We ran GGA-PBEsol on V<sub>5</sub>B<sub>2</sub>Si [I4/mcm, #140] and found that its unit-cell volume is 349.1 Å³ and its number of atoms in the cell is 32.